Simulation summary

compound	symmetry	theory	result
TiNiCu	I4mm	DFT (r2SCAN)	conventional cell volume 75.72 Å³; number of formula units Z 2
TaNbReB	Amm2	DFT (r2SCAN)	volume of the unit cell (Z = 4) 221.1 Å³
TaS3	P21/m	r2SCAN+D3(BJ)	conventional cell volume (8 atoms) 143.5 Å³; volume per atom 17.94 Å³
MnFeAl2Sn2	P-4m2	PET-OMat-S (machine-learned potential)	unit cell volume (Z = 1) 103.3 Å³; volume per atom 17.22 Å³